WC run on AgAu [Pm-3m], 1 + 1 superlattice finished: density of states within about 0.4 eV of the Fermi level = 0.286 states/eV per atom
PBEsol run on WNb2 [P-3m1] finished: density of states within about 0.4 eV of the Fermi level = 0.931 states/eV per atom, highest zone-centre vibration of the computed cell = 254.2 cm⁻¹
r2SCAN run on NiPdTi2Si4 [Pm], Zr_Ti defect (7-fold site), substituted fraction x = 1/8 finished: density of states within about 0.4 eV of the Fermi level = 0.388 states/eV per atom
r²SCAN+SOC run on ZrHf2C2 [R-3m], N_C defect, substituted fraction x = 1/14 finished: density of states within about 0.4 eV of the Fermi level = 0.462 states/eV per atom
PBEsol run on Ga3S4 [I41/amd], neutral V_Ga defect (4-fold site), 28-atom supercell finished: density of states within about 0.4 eV of the Fermi level = 0.131 states/eV per atom
r2SCAN run on IrPt4 [I4/m] finished: density of states within about 0.4 eV of the Fermi level = 1.334 states/eV per atom, highest zone-centre vibration of the computed cell = 192.0 cm⁻¹
r²SCAN+D3(BJ) run on Mo3VS7Se [Cm], under uniaxial strain of -3% in the [001] direction finished: density of states within about 0.4 eV of the Fermi level = 0.302 states/eV per atom, energy relative to the unstrained cell = 10.74 meV/atom, uniaxial stress, positive in tension = -6.447 GPa
PBEsol run on PdAg2Se [Cmcm] finished: density of states within about 0.4 eV of the Fermi level = 0.191 states/eV per atom
r²SCAN+rVV10 run on PdNiPt2Te8 [P-1] finished: density of states within about 0.4 eV of the Fermi level = 0.430 states/eV per atom
r²SCAN+SOC run on Pt4Se7Te [P3m1] finished: density of states within about 0.4 eV of the Fermi level = 0.268 states/eV per atom
r2SCAN run on V2MoGe6 [C222], neutral V vacancy, 36-atom cell finished: density of states within about 0.4 eV of the Fermi level = 0.435 states/eV per atom
WC run on Ag [Im-3m] finished: density of states within about 0.4 eV of the Fermi level = 0.281 states/eV per atom
LDA run on dimanganese boride (Mn2B) [I4/mcm] finished: density of states within about 0.4 eV of the Fermi level = 0.963 states/eV per atom
SCAN+rVV10 run on tetragonal yttrium disilicide, Ta_Y defect, doped with 5.56% tantalum finished: density of states within about 0.4 eV of the Fermi level = 0.425 states/eV per atom
r²SCAN+SOC run on PtSr2NSb [P4/mmm] finished: density of states within about 0.4 eV of the Fermi level = 0.280 states/eV per atom
r²SCAN+rVV10 run on Ti4CoCu8Al3 [P4/mmm], at 4 GPa finished: density of states within about 0.4 eV of the Fermi level = 0.541 states/eV per atom, spin polarisation near the Fermi level = 3.69 %, largest spin moment on one atom = 1.775 μB
HISS run on In2PdPt2Zr3Mg [Cm], neutral Zr_i defect, 27-atom supercell finished: density of states within about 0.4 eV of the Fermi level = 0.298 states/eV per atom
N12 run on Ti2BN [Cmcm], neutral B_N defect, 32-atom supercell finished: density of states within about 0.4 eV of the Fermi level = 0.372 states/eV per atom
MS-PBEl run on LaBaTe2 [P4/mmm], S_Te defect (next to 4 Ba and 2 La), substituted fraction x = 1/16 finished: density of states within about 0.4 eV of the Fermi level = 0.487 states/eV per atom
PBEsol run on V4SO7 [Cm], large pair separation finished: density of states within about 0.4 eV of the Fermi level = 0.471 states/eV per atom, spin polarisation near the Fermi level = 61.15 %, net spin moment of the cell = 5.99 μB, largest spin moment on one atom = 1.014 μB
HSE06+D3(BJ) run on ScSe5 [Cmcm] finished: density of states within about 0.4 eV of the Fermi level = 0.221 states/eV per atom
HISS run on BiInTi6 [Amm2], neutral V_Bi defect, 32-atom supercell (remark: doubtful: the average over energy may be far from the value at the Fermi level itself, and can even change the other way) finished: density of states within about 0.4 eV of the Fermi level = 0.751 states/eV per atom
HSE06+D3(BJ) run on 6R-tantalum disulfide [R3m], Ge_S defect (site 3 of 4), substituted fraction x = 1/16 finished: density of states within about 0.4 eV of the Fermi level = 0.332 states/eV per atom
r2SCAN run on RuIr3 [Pm-3m], neutral Ir-on-Ru antisite, 32-atom cell finished: density of states within about 0.4 eV of the Fermi level = 0.862 states/eV per atom
WC run on Cu3Li [R-3m] finished: density of states within about 0.4 eV of the Fermi level = 0.285 states/eV per atom
LDA run on Ta3B4 [Immm] finished: density of states within about 0.4 eV of the Fermi level = 0.274 states/eV per atom
LDA run on AlCoMoTi [F-43m] finished: density of states within about 0.4 eV of the Fermi level = 1.425 states/eV per atom, spin polarisation near the Fermi level = 1.88 %, largest spin moment on one atom = 0.845 μB
LDA run on Al3Se2S [C2/m], Immm order finished: density of states within about 0.4 eV of the Fermi level = 0.393 states/eV per atom
r²SCAN+rVV10 run on IrBa [R-3m], neutral V_Ba defect, 28-atom supercell (remark: doubtful) finished: density of states within about 0.4 eV of the Fermi level = 0.756 states/eV per atom, net spin moment of the cell = 12.01 μB
HSE06 run on D022 VPt3 [I4/mmm], As substituting for Pt (site 2 of 2), 1 in 24 finished: density of states within about 0.4 eV of the Fermi level = 0.488 states/eV per atom, spin polarisation near the Fermi level = 28.20 %, largest spin moment on one atom = 1.915 μB
r2SCAN run on YZr2Ni9 [P4/mmm], neutral Y vacancy, 48-atom cell (remark: doubtful) finished: density of states within about 0.4 eV of the Fermi level = 0.598 states/eV per atom
r2SCAN run on Pt5Ni3Si4 [I-42m], I-42m-ordered, unlike-pair fraction 58% finished: density of states within about 0.4 eV of the Fermi level = 0.410 states/eV per atom, energy relative to the I-42m order with 75% unlike pairs = 25.70 meV/atom